Crystal & Symmetry & Method & Result \\
\hline
LiTaO$_3$ & Cmcm, orthorhombic & MACE-MPA-0 (machine-learned potential) & unit cell volume 295.6 Å³; number of formula units Z 4 \\
Cs2CrO4 & Pnma & r²SCAN & unit cell volume (28 atoms) 596.7 Å³ \\
Ga$_3$SbAs$_2$ & Imm2, orthorhombic & r²SCAN+rVV10 & unit cell volume (Z = 2) 292.4 Å³ \\
FeTe & P6$_3$/mmc, hexagonal & r²SCAN+rVV10 & unit cell volume 78.14 Å³; number of atoms in the cell 4; volume per atom 19.53 Å³ \\